Calculated properties

r2SCAN+rVV10 gives BiNb3Te3 (P63/m) a ρλ along the worst axis of 121 ×10⁻¹⁶ Ω m².

DFT (r2SCAN) predicts that Na3Am2(BO3)3 (Amm2) has an Am 6d PDOS per atom integrated over occupied states of 1.1, an americium 6d band centre (filled states only, valence band top at zero) of -5.05 eV, an Am 5f PDOS per atom integrated over occupied states of 6.2, an americium 5f band centre (filled states only, valence band top at zero) of -0.76 eV, a B 2p PDOS per atom integrated over occupied states of 1.1 and a boron 2p band centre (filled states only, valence band top at zero) of -6.16 eV.

DFT (r2SCAN) gives La3InGa3 (C2/m) an average volume per atom of 27.0 Å^3/atom.

DFT (r2SCAN) gives Sr2ZnScO5 (Cmc21) a DOS at the Fermi level of 0.51 per eV per atom.

r2SCAN + spin-orbit coupling gives hole transport in NaSi3BO8 (P-1) (remark: The holes are so heavy that they may hop rather than move in bands, which the calculation assumes) a Seebeck coefficient at 900 K and a carrier concentration of 1e+18 cm⁻³ of 845 μV/K, a Seebeck coefficient at 900 K and a carrier concentration of 1e+19 cm⁻³ of 646 μV/K, a Seebeck coefficient at 900 K and a carrier concentration of 1e+20 cm⁻³ of 448 μV/K and a Seebeck coefficient at 900 K and a carrier concentration of 1e+21 cm⁻³ of 253 μV/K.

DFT (r2SCAN) predicts that CoNi4Rh4 (I4/mmm) has a net magnetic moment μ of 0.98 Bohr magnetons per atom.

DFT (r2SCAN) predicts that a (110)-oriented Y6In2N surface (Fm-3m) (terminated by half a layer of Y, with half a layer of Y and Y2In2N beneath) has a change in distance of the outermost Y atoms from the slab midplane on relaxation of -0.31 angstrom.

DFT (r2SCAN) gives BaMgIrSi (P4/nmm) an ε2^inter(3 eV) of 8.4 and an ε2^inter(5 eV) of 4.3.

DFT (r2SCAN) predicts that Y4AsS2 (C2/m) has a reflectance at 450 nm of 31 %, a reflectance at 550 nm of 34 %, a reflectance at 633 nm of 41 % and a reflectance at 650 nm of 40 %.

DFT (r2SCAN) predicts that a (10-11)-oriented YCo4B surface (P6/mmm) (terminated by half a layer of Y, with Co beneath) has a WF of 3.77 eV.

PET-MAD-S 1.6 (machine-learned potential) predicts that Hg4S2SeTe (I-42m) has a wavenumber of the lowest-lying optical phonon at the Brillouin zone centre (negative if imaginary) of 25.80 cm⁻¹.

DFT (r2SCAN) gives the (21-31) surface of ZrTi2 (P6/mmm) a WF of 3.40 eV.

DFT (r2SCAN) gives Ba2GaGe (P21/m) a net magnetic moment μ of 0.00 Bohr magnetons per atom.

PET-OMAD-S (machine-learned potential) gives Ca2Co2BSi (Immm) (-3% biaxial strain parallel to (100)) a wavenumber of the lowest-lying optical phonon at the Brillouin zone centre (negative if imaginary) of 100.3 cm⁻¹.

HISS predicts that epsilon-Cu3Sn (Pmmn) has a calculated bandgap of 0.00 eV. As measured, Cu3Sn (phase not stated) has a band gap of 0 eV (a metal, no gap).

BEEF-vdW gives C7H10Se5 (P1) an average volume per atom of 15.4 Å^3/atom.

DFT (r2SCAN) gives orthorhombic strontium monouranate a formation enthalpy of -3.43 eV per atom. As measured, it has a formation enthalpy of -1990.8 kJ/mol (β, 298 K).

r2SCAN+rVV10 gives C4HN5 (P21/c) a pressure derivative of the band gap of -125 meV/GPa, a calculated band gap volume deformation potential of 1.80 eV, a calculated direct-gap volume deformation potential aV of 1.80 eV and a bulk modulus −V(∂P/∂V) of 14.3 GPa.

r2SCAN shifted to the HSE06 gap + spin-orbit coupling predicts that IrSCl (P3m1) has an ordinary refractive index at 589 nm of 3.41 and a refractive index for 589 nm light polarised parallel to the c-axis of 2.66.

PET-MAD-S 1.6 (machine-learned potential) gives Hf5Pt3 (P-4m2) a wavenumber of the lowest-lying optical phonon at the Brillouin zone centre (negative if imaginary) of 49.39 cm⁻¹.

DFT (r2SCAN) gives Mg2Al2FeS6 (C2/m) (remark: doubtful) a calculated bandgap of 0.00 eV.

optB86b-vdW gives Nb6AlPb (Pm-3) a calculated bandgap of 0.00 eV.

DFT (r2SCAN) gives TlBH4 (F-43m) an electric field gradient Vzz at Tl of 0.00 ×10²¹ V/m², an electric field gradient Vzz at B of 0.00 ×10²¹ V/m², an electric field gradient Vzz at H of 1.76 ×10²¹ V/m², an EFG asymmetry parameter η at the H site of 0.00, a magnitude of CQ(H) of 0.122 MHz and a frequency of the uppermost H NQR line of 0.091 MHz.

DFT (r2SCAN) gives Sr2NiRh4As3 (P-4m2) a magnetization of 0.064 T and a spin polarization P at the Fermi energy of 8 %.